When BaSrMgWN₄ (P2₁/m, monoclinic) is calculated with DFT-r2SCAN, the cell volume V (Z = 2) is 259.4 Å³.
When ScPb2SbS6 (Fm-3m) is calculated with DFT-PBEsol, the conventional cell volume is 930.9 Å³, the number of atoms in the cell is 40 and the volume per atom is 23.27 Å³.
When Cr2Fe2Ni (Fmm2) is calculated with PET-OMat-S (machine-learned potential), the volume of the unit cell (Z = 4) is 226.4 Å³ and the volume per atom is 11.32 Å³.
We ran PET-OMAD-S (machine-learned potential) on AlInN₂ (Pmn2₁, orthorhombic) and found that its cell volume V is 102.0 Å³, its number of formula units Z is 2 and its volume per atom is 12.75 Å³.
We ran r2SCAN+rVV10 on Sr₂AlNbO₆ (Fm3̄m, cubic) and found that its unit cell volume (40 atoms) is 468.8 Å³ and its volume per atom is 11.72 Å³.
We ran DFT-r2SCAN on Tl₂Sb₂O(PO₄)₂ (Cm, monoclinic) and found that its volume of the conventional unit cell (30 atoms) is 548.1 Å³.
When CeRh3 (Pm-3m) is calculated with vdW-DF2, the cell volume (4 atoms) is 74.32 Å³ and the volume per atom is 18.58 Å³.
When TiMoN₂ (P3̄m1, trigonal) is calculated with DFT-PBE, the unit cell volume (4 atoms) is 39.57 Å³.
When Y₄Ir₇Pb₆ (Im3̄m, cubic) is calculated with PET-OMAD-S (machine-learned potential), the cell volume is 684.1 Å³ and the number of atoms in the cell is 34.
When NiAs-type NiTe (P63/mmc) is calculated with LAK, the conventional cell volume is 77.32 Å³, the number of formula units Z is 2 and the volume per atom is 19.33 Å³.
We ran DFT-r2SCAN on HfNiBi (Pmma, orthorhombic) and found that its conventional cell volume (Z = 2) is 134.6 Å³.
When AlSb₂O₄Br (P4/mmm, tetragonal) is calculated with DFT-HSE06, the unit-cell volume (8 atoms) is 115.4 Å³.
We ran DFT-PBEsol on Ca2Co2N3 (C2/m) and found that its cell volume V (Z = 2) is 170.6 Å³ and its volume per atom is 12.19 Å³.
When PdAuAgIn (Pmmm, orthorhombic) is calculated with TPSS, the unit cell volume (4 atoms) is 69.40 Å³.
We ran DFT-PBE on MnP-type ZrTe and found that its unit cell volume (Z = 4) is 196.4 Å³.
When C₂₀H₁₆Cl₄Cu₄As₄ (P1̄, triclinic) is calculated with rVV10, the unit cell volume is 621.1 Å³ and the number of atoms in the cell is 48.
We ran DFT-PBEsol on NbMnC (Pnc2, orthorhombic) and found that its conventional cell volume (Z = 4) is 139.2 Å³.
When OsSe2 (Pnnm) is calculated with HSE06+D3, the volume of the unit cell is 105.5 Å³ and the number of atoms in the cell is 6.
We ran r2SCAN+rVV10 on MoHg₅Se₂ (P3̄m1, trigonal) and found that its unit cell volume is 385.6 Å³, its number of formula units Z is 2 and its volume per atom is 24.10 Å³.
We ran DFT-PBEsol on CdV₂O₆ (C2/m, monoclinic) and found that its unit-cell volume is 250.7 Å³ and its number of atoms in the cell is 18.
We ran r2SCAN+U on FeScTaO₅ (Cmc2₁, orthorhombic) and found that its unit cell volume is 413.4 Å³ and its number of atoms in the cell is 32.
When rhombohedral Bi₂Te₃ is calculated with PET-OMat-S+D3(BJ) (machine-learned potential), the unit cell volume (hexagonal axes, 15 atoms) is 507.6 Å³ and the volume per atom is 33.84 Å³.
When Ta8Mo (I4/mmm) is calculated with DFT-PBEsol, the volume of the unit cell is 312.6 Å³ and the number of formula units Z is 2.
We ran DFT-r2SCAN on BaMnSc₂S₅ (Cmcm, orthorhombic) and found that its unit cell volume is 857.5 Å³ and its number of formula units Z is 4.
When SiSe2 (I-42d) is calculated with r2SCAN+D3(BJ), the cell volume V (Z = 4) is 305.7 Å³.
We ran DFT-PBEsol on Pb2WTiO6 (C2/m) and found that its volume of the conventional unit cell (20 atoms) is 248.0 Å³ and its volume per atom is 12.40 Å³.
We ran SevenNet-0 (machine-learned potential) on Sr2HfTiO6 (P4/mmm) and found that its volume of the unit cell (10 atoms) is 132.4 Å³.
We ran DFT-r2SCAN on TiSiO₄ (F4̄3m, cubic) and found that its volume of the unit cell (Z = 4) is 495.6 Å³.
When Pt2GaSe5F (Pmm2) is calculated with r2SCAN+rVV10, the unit cell volume is 942.8 Å³ and the number of atoms in the cell is 45.
When NbVBr₆ (Fm3̄m, cubic) is calculated with DFT-PBEsol, the cell volume (Z = 4) is 1047 Å³ and the volume per atom is 32.70 Å³.
We ran r2SCAN+rVV10 on LaPdIn₅ (P4/mmm, tetragonal) and found that its unit cell volume (7 atoms) is 170.0 Å³ and its volume per atom is 24.29 Å³.
When HgZnSn₂Bi₄ (I4̄, tetragonal) is calculated with DFT (LDA), the volume of the conventional unit cell is 552.5 Å³ and the number of formula units Z is 2.